We ran PBEsol+D3(BJ) on Ga2Al4PAs5 (space group P3m1) and found that its cell volume (Z = 1) is 263.5 Å³.
When ThCmO4 (space group I41/amd) is calculated with r2SCAN meta-GGA, the cell volume is 333.6 Å³, the number of atoms in the cell is 24 and the volume per atom is 13.90 Å³.
When ZnMoN2 (space group R3m) is calculated with r2SCAN meta-GGA, the cell volume (hexagonal axes) is 125.3 Å³, the number of atoms in the cell is 12 and the volume per atom is 10.44 Å³.
When BaSBr (space group C2/m) is calculated with DFT-LDA, the cell volume is 356.6 Å³ and the number of formula units Z is 4.